First-principles data

Task: estimate the GFN1-xTB (tight binding) result for Al5As4Bi [I-4].
Answer: volume of the unit cell (20 atoms) 489.9 Å³ and volume per atom 24.49 Å³

Q: What does DFT-PBEsol give for Mn2Fe7Co intermetallic [P1]?
A: The unit cell volume is 107.9 Å³ and the number of atoms in the cell is 10.

Task: estimate the r2SCAN-L result for ferroelectric LiTaO3 [R3c].
Answer: unit-cell volume (hexagonal axes, Z = 6) 316.2 Å³ and volume per atom 10.54 Å³

Q: What does PET-OMat-S+D3(BJ) (machine-learned potential) give for Al2AsSb [P3m1]?
A: The volume of the conventional unit cell is 103.5 Å³ and the number of formula units Z is 1.

Task: estimate the PET-OMat-S (machine-learned potential) result for Zr4Ni4Si3Ge [Pm].
Answer: unit cell volume 182.2 Å³, number of formula units Z 1 and volume per atom 15.18 Å³

Q: What does DFT-r2SCAN give for Mg2SnGeN4 [Pmn21]?
A: The cell volume is 203.8 Å³ and the number of formula units Z is 2.

Task: estimate the DFT-r2SCAN result for Fe3Co2 intermetallic [P4/mmm].
Answer: cell volume 114.7 Å³ and number of formula units Z 2

Q: What does DFT-r2SCAN give for Sr2Pd5Ag12 intermetallic [R-3m]?
A: The unit cell volume (hexagonal axes, Z = 3) is 1089 Å³.